[r²SCAN] monoclinic As2LaPd3 in C2/m: electrons per atom (filled shells, As 4s) = 1.6, band centre from the Fermi level (filled shells, As 4s) = -11.71 eV, electrons per atom (filled shells, As 4p) = 3.6, band centre from the Fermi level (filled shells, As 4p) = -3.94 eV
[WC] tetragonal GeLu2MoO8 in I-4 (remark: doubtful: it includes the strain energy of another functional's geometry): formation energy = -2.7 eV per atom
[r²SCAN] monoclinic La2Pd2Y3 in C2/m: field gradient Vzz (La) = -10.7 ×10²¹ V/m², field gradient's asymmetry (La) = 0.47, quadrupole coupling size (La) = 53.4 MHz, highest NQR line (La) = 11.2 MHz, field gradient Vzz (Pd) = 7.09 ×10²¹ V/m², field gradient's asymmetry (Pd) = 0.84
[r²SCAN] hexagonal Al3AuNiPdZr3 in P-6: unscreened plasma energy of free electrons = 2.55 eV, least unscreened plasma energy over polarisations = 1.68 eV, lowest plasmon = 15.70 eV, sunlight absorbed by an opaque piece = 42 %, daylight through a 10 nm film = 22 %, width of hyperbolic range = 0.00 eV
[r²SCAN+U] triclinic AsCu2FeO6 in P1: nearest neighbours (As–O) = 1.80 Å, nearest neighbours (Cu–O) = 1.92 Å, nearest neighbours (Fe–O) = 1.93 Å
[PBEsol] BaPdIn in P-62m, (10-10) surface, 13.4 Å film (remark: doubtful): density of states within about 0.2 eV of the Fermi level = 0.635 states/eV per atom
[MACE-MPA-0 (machine-learned potential)] rhombohedral LuMgOP in R-3m: volume = 17 Å³ per atom
[r²SCAN] cubic MgPtRuSc in F-43m: colour CIELAB (L*) = 75, colour CIELAB (a*) = 3, colour CIELAB (b*) = 5, colour CIELAB (C*) = 6
[HSE06] RbTlIn2ICl3 in Pm: volume = 39 Å³ per atom
[r²SCAN] Ti2Nb4Ge5 in Ibam: plasma frequency = 2.54 eV, rms Fermi velocity = 2.96 ×10⁵ m/s, resistivity times mean free path = 24.1 ×10⁻¹⁶ Ω m², lowest plasma frequency = 2.03 eV, highest plasma frequency = 3.03 eV, resistivity times mean free path along best axis = 17.4 ×10⁻¹⁶ Ω m²
[r²SCAN with HSE06 band edges] tetragonal ordered Mg0.5Zn0.5S in P-4m2, missing Zn atom, under the most favorable growth conditions for the defect (remark: further charges may be stable): formation energy with Fermi level in mid gap = 1.85 eV
[r²SCAN] tetragonal Pd2SnY2 in P4/mbm: interband ε2 (3 eV) = 16, interband ε2 (5 eV) = 6.3